At the QSGW level, CaTe (P6$_3$/mmc) (P = 1.5 GPa, initial structure: wurtzite) shows a computed direct band gap of 4.155 eV.
According to r2SCAN meta-GGA, substitutional Al on the Si site at the GaP/Si(001) interface (0.84×10¹⁴/cm²) has a segregation energy relative to bulk silicon of -1.00 eV.
At the vdW-DF2 level, CaCdO$_2$ (P4/mmm) shows a heat of formation of -2.34 eV per atom.
At the r²SCAN+U level, CaLaCrTiO$_6$ (Pc) shows a hull distance of 2 meV atom⁻¹ and a crystallographic density D$_x$ of 5.40 g/cm3.
According to r2SCAN meta-GGA, CaLaAuGe (F$\bar{4}$3m) has a Fermi-level density of states g(E$_F$) in the presence of SOC of 0.12 per eV per atom.
According to GGA-PBEsol, zinc replacing aluminum in HfRuCoAl (F$\bar{4}$3m) (on 1 of 8 sublattice sites) has a substitution energy of 1.34 eV.
At the r2SCAN meta-GGA level, KNa$_2$AuO$_2$ (Pnnm) shows a F$_{vib}$(50 K) of 41 meV atom⁻¹, a F$_{vib}$(100 K) of 37 meV atom⁻¹, a F$_{vib}$(200 K) of 19 meV atom⁻¹, a F$_{vib}$(298 K) of -8 meV atom⁻¹, a F$_{vib}$(600 K) of -132 meV atom⁻¹ and a F$_{vib}$(1000 K) of -355 meV atom⁻¹.
At the r2SCAN meta-GGA level, FeNiIr$_2$ (I4/mmm) shows an average interband ε₂ between 800 and 2500 nm of 90.